First-principles data

r2SCAN run on C40 vanadium digermanide [No. 181] finished: unscreened plasma energy of free electrons = 2.78 eV, least unscreened plasma energy over polarisations = 2.65 eV, lowest plasmon = 19.40 eV, sunlight absorbed by an opaque piece = 46 %, daylight through a 10 nm film = 19 %, width of hyperbolic range = 0.00 eV
r2SCAN+rVV10 run on monoclinic C16H14BrNO2 [No. 4] finished: volume = 10.1 Å³ per atom
r2SCAN with HSE06 band edges run on monoclinic ordered AgTe0.5S1.5 [No. 9], sulfur self-interstitial finished: transition level above valence band (-1/-2) = 2.19 eV, transition level below conduction band (-1/-2) = 0.08 eV
r2SCAN run on orthorhombic Ca2LaAu [No. 63] finished: nearest neighbours (La–Au) = 3.03 Å, nearest neighbours (Ca–Au) = 3.09 Å
v2-sregTM run on orthorhombic Lu2S2Te [No. 71] finished: hole mass (harmonic mean over directions) = 0.334 m_e
evGW0@PBEsol run on orthorhombic Cu2SiSSe2 [No. 36] finished: theoretical smallest direct gap = 1.928 eV
r2SCAN run on cubic CaYRu4 [No. 216] finished: reflectance (450 nm) = 66 %, reflectance (550 nm) = 73 %, reflectance (633 nm) = 75 %, reflectance (650 nm) = 75 %
r2SCAN+rVV10 run on Na2CePaTe4 [P2/m] finished: magnetisation = 0.13 T, spin polarisation at Fermi level = 97 %
r2SCAN run on (10-10)-oriented trigonal YSc2S3 surface [No. 164], thickness t = 6.4 Å finished: surface energy = 1.25 J/m²
r2SCAN run on tetragonal Sc4CoZn3 [No. 123] finished: electrons per atom (filled shells, Sc 3d) = 2.1, band centre from the Fermi level (filled shells, Sc 3d) = -1.61 eV, electrons per atom (filled shells, Co 3d) = 7.8, band centre from the Fermi level (filled shells, Co 3d) = -1.99 eV, electrons per atom (filled shells, Zn 3d) = 9.9, band centre from the Fermi level (filled shells, Zn 3d) = -7.22 eV
r2SCAN run on cubic TiMnCoSi [No. 216] (remark: signs depend on the cell's orientation) finished: piezoelectric stress coefficient (e14) = -0.70 C/m²
r2SCAN run on rhombohedral Ba2Pt6SiAs [No. 166] finished: interband ε2 (3 eV) = 13, interband ε2 (5 eV) = 5.9
r2SCAN run on monoclinic ScAg2Zn2 [No. 8] finished: field gradient Vzz (Sc) = 1.11 ×10²¹ V/m², field gradient's asymmetry (Sc) = 0.05, quadrupole coupling size (Sc) = 5.89 MHz, highest NQR line (Sc) = 1.26 MHz
r2SCAN+U+rVV10 run on Mn5SnO12 [C2/m], at 600 K finished: median speed (heat carriers along the best direction) = 4.2 km/s, median lifetime (heat carriers along the best direction) = 3.5 ps
HSE06 + SOC run on trigonal CaTaNbO6 [No. 163], positive charge carriers (holes) finished: Seebeck coefficient at 600 K (doping 1e+18 per cm³) = 830 μV/K, Seebeck coefficient at 600 K (doping 1e+19 per cm³) = 632 μV/K, Seebeck coefficient at 600 K (doping 1e+20 per cm³) = 434 μV/K, Seebeck coefficient at 600 K (doping 1e+21 per cm³) = 238 μV/K
HSE06 run on monoclinic Lu2Hf2O7 (lutetium hafnate) [No. 12] finished: theoretical least direct gap = 5.97 eV
r2SCAN run on tetragonal Mn2Ni4Zn2C [No. 139] finished: plasma frequency = 2.21 eV, rms Fermi velocity = 3.28 ×10⁵ m/s, resistivity times mean free path = 35.8 ×10⁻¹⁶ Ω m², lowest plasma frequency = 2.20 eV, highest plasma frequency = 2.21 eV, resistivity times mean free path along best axis = 34.8 ×10⁻¹⁶ Ω m²
r2SCAN+rVV10 run on monoclinic Rb2TiI4Br2 [No. 12] finished: nearest neighbours (Ti–Br) = 2.47 Å, nearest neighbours (Ti–I) = 2.78 Å, nearest neighbours (Rb–Br) = 3.55 Å
r2SCAN+U run on triclinic MgFe4P12O36 [No. 1] finished: mean Bader basin volume (Mg) = 4.7 Å³, mean Bader basin volume (Fe) = 8.5 Å³, mean Bader basin volume (P) = 2.8 Å³, mean Bader basin volume (O) = 15.3 Å³
HSE06 run on amorphous O-Ga (40 at.% Ga, balance O), fluorine dopant on an oxygen site (remark: this method failed its lab check; a learned potential made the glass; often metastable) finished: standard deviation over sites of the transition level above valence band (+1/-1) = 0.42 eV
PBEsol+DMFT run on tetragonal TaPt2Ni [No. 139] finished: largest lasting moment of a d shell in the paramagnet = 0.082 μB, largest instantaneous moment of a d shell = 1.015 μB, mass enhancement of the quasiparticles = 1.205
r2SCAN run on rhombohedral Sr3Lu4O9 [No. 146], at T = 300 K finished: lattice thermal conductivity (a) = 3.9 W/(m K), lattice thermal conductivity (b) = 3.9 W/(m K), lattice thermal conductivity (c) = 4.3 W/(m K)
Boltzmann equation in r2SCAN run on ilmenite-type calcium tin oxide finished: share of the lattice thermal conductivity that is tunnelling between modes at 300 K by the Boltzmann equation in r2SCAN = 2.30 %, ratio of the lattice thermal conductivity in r2SCAN with dispersion forces at 300 K in the best direction to that in the worst = 1.45, lattice thermal conductivity in r2SCAN with dispersion forces at 300 K in the worst direction = 9.53 W/(m K), mean width of the phonons, as a share of their frequency, in r2SCAN with dispersion forces at 300 K = 1.48 %, mean lattice thermal conductivity in r2SCAN (with dispersion forces for layers and chains) at 300 K = 12.4 W/(m K)
HSE06 run on LaAu4Sn [P6/mmm] (remark: doubtful: the k-mesh, or the interpolation on it, may be too coarse) finished: density of states within about 0.2 eV of the Fermi level = 0.399 states/eV per atom